First-principles data

Q: What does r2SCAN+U give for BiMgCrO5 (P21/c)?
A: The magnetisation is 0.11 T.

Q: What does HSE06 hybrid DFT give for In2GaAlN4 (Amm2) (-0.5% uniaxial strain along [100])?
A: The lattice constant a is 3.297 Å, the lattice constant b is 6.625 Å, the lattice constant c is 9.512 Å, the density is 6.112 g/cm³, the mean distance to the nearest neighbour is 1.981 Å and the shortest distance from Ga to its first shell of neighbours is 1.957 Å.